crystal	symmetry	functional	ωp [eV]	Fermi-surface rms average of vF [×10⁵ m/s]	ρ0λ product [×10⁻¹⁶ Ω m²]	minimum plasma energy ħω_p [eV]	ħω_p (max) [eV]	resistivity scaling figure of merit ρλ for the best axis [×10⁻¹⁶ Ω m²]
CoFeRb2Se4	Fddd	r²SCAN+rVV10	1.16	1.69	68.1	0.64	1.75	33.2
LaCu5Ga7	Imm2	DFT (r2SCAN)	4.96	7.80	16.3	4.72	5.27	14.3
BaAl2	C2/m	DFT (r2SCAN)	3.17	4.90	25.3	2.36	3.93	17.8
AlGa6Zn	Amm2	DFT (r2SCAN)	8.98	13.6	8.83	8.14	10.43	6.81
Ca2Pt3ZnGe4	P-4m2	DFT (r2SCAN)	5.12	6.80	13.5	3.95	5.61	11.4
Sc4Ni2Ir	R-3m	DFT (r2SCAN)	3.44	4.41	19.0	3.26	3.53	18.1
HfPd2Sb	P4/mmm	DFT (r2SCAN)	5.04	7.81	16.1	2.80	5.84	12.3
InS8Zr5	Cm	DFT (r2SCAN)	1.74	2.18	38.8	0.98	2.51	20.3